1. α-LaS2 (space group No. 14): HSE06 computed least direct gap 1.78 eV, computed band gap with spin-orbit coupling 1.26 eV